First-principles data

We ran DFT (r2SCAN) on monoclinic Ba$_{5}$ScTi$_{4}$O$_{15}$ [Cm, monoclinic] and found that its unit cell volume (Z = 2) is 666.5 Å³.

We ran DFT (LDA) on cubic PtGe [P2$_{1}$3, cubic] and found that its conventional cell volume is 125.7 Å³, its number of atoms in the cell is 8 and its volume per atom is 15.71 Å³.

We ran PET-MAD-S 1.6 (machine-learned potential) on Cu2AlTeSe2 [Cmc21] and found that its cell volume (24 atoms) is 552.4 Å³.

We ran DFT (PBE) on orthorhombic RbFeO$_{2}$ [Pnma, orthorhombic] and found that its volume of the conventional unit cell is 282.9 Å³ and its number of formula units Z is 4.

We ran DFT (r2SCAN) on orthorhombic Ba$_{4}$GeSb [Pnma, orthorhombic] and found that its cell volume V (24 atoms) is 990.5 Å³.

We ran hybrid DFT (HSE06) on monoclinic FeBi$_{2}$F$_{8}$ [C2/m, monoclinic] and found that its volume of the conventional unit cell is 328.9 Å³ and its number of formula units Z is 2.

When Ca2(CO3)F2 [Pbcn] is calculated with r2SCAN+rVV10, the unit cell volume (32 atoms) is 366.7 Å³.

We ran DFT (PBEsol) on tetragonal Sr$_{2}$RhAuN [P4/mmm, tetragonal] and found that its cell volume V (5 atoms) is 106.2 Å³ and its volume per atom is 21.23 Å³.